We ran DFT (r2SCAN) on Ag3BiF6 in P2_1/c and found that its second-order elastic constant C46 is 0.2 GPa. When Pd12GaBi3 in P4/mmm is calculated with DFT (r2SCAN), the second-order elastic constant C11 is 190 GPa, the second-order elastic constant C12 is 122 GPa, the second-order elastic constant C13 is 130 GPa, the second-order elastic constant C33 is 188 GPa, the second-order elastic constant C44 is 50.6 GPa and the second-order elastic constant C66 is 40.5 GPa. When La6GeBi2Te3 in C2/m is calculated with r2SCAN+rVV10, the second-order elastic constant C11 is 129 GPa, the second-order elastic constant C12 is 17.5 GPa, the second-order elastic constant C13 is 22.2 GPa, the second-order elastic constant C22 is 99.0 GPa, the second-order elastic constant C23 is 56.5 GPa and the second-order elastic constant C33 is 91.9 GPa. When La4Co3RuSi4 in P-4m2 is calculated with DFT (r2SCAN), the second-order elastic constant C11 is 161 GPa, the second-order elastic constant C12 is 43.2 GPa, the second-order elastic constant C13 is 33.8 GPa, the second-order elastic constant C33 is 44.5 GPa, the second-order elastic constant C44 is 25.4 GPa and the second-order elastic constant C66 is 88.3 GPa.